Simulation summary

Q: What does r²SCAN give for La3Fe4Al2 [No. 12]?
A: The mean Bader charge (La) is 1.17 e, the mean Bader charge (Fe) is -1.10 e and the mean Bader charge (Al) is 0.45 e.

Task: estimate the r²SCAN result for Be2Zn2S3Te [No. 38] (at 4 GPa) (remark: without LO-TO splitting).
Answer: highest zone-center phonon frequency 581 cm⁻¹